DFT results

We ran r²SCAN on YCoSn3 (No. 107) and found that its per-atom electron population of the occupied Y(4d) states is 2.1, its EF-referenced center of mass of the occupied Y 4d partial DOS is -2.63 eV, its per-atom electron population of the occupied Co(3d) states is 8.1, its EF-referenced center of mass of the occupied Co 3d partial DOS is -1.81 eV, its per-atom electron population of the occupied Sn(5s) states is 1.4 and its EF-referenced center of mass of the occupied Sn 5s partial DOS is -7.65 eV.
When ScTaSi2O8 (I-4m2) is calculated with r²SCAN, the highest lattice vibrational frequency is 1129 cm-1, the ωLO,max at Γ is 1121 cm-1, the mean vibrational frequency is 486 cm-1, the Debye temperature from the first moment of the phonon density of states is 932 K, the largest phonon DOS gap is 181 cm-1 and the zero-point energy correction is 90.4 meV atom⁻¹.
When Bi (0001) [R-3m] on a W2C (010) [Pbcn] substrate is calculated with r2SCAN+rVV10, the work of interfacial separation is 2.07 J m-2, the shortest interfacial contact distance is 2.52 Å and the work function difference (film minus the substrate) is -0.48 eV.
We ran r2SCAN+SOC on Sc2Te3 (P21/m) (remark: The undoped crystal's own electrons and holes change the coefficient by 10 μV/K or more up to 10¹⁸ per cm³ at 300 K, up to 10¹⁹ at 600 K and up to 10²⁰ at 900 K, and the second set's often at heavier doping and lower temperature too. Those values hang on the gap, and on giving electrons and holes the same relaxation time. r2SCAN usually makes a gap too narrow. HSE06 gives these bands a gap of 0.56 eV) and found that its intrinsic carrier conc. (T = 300 K) is 2.5e+17 cm⁻³, its intrinsic carrier conc. (T = 600 K) is 7.2e+18 cm⁻³ and its intrinsic carrier conc. (T = 900 K) is 3e+19 cm⁻³.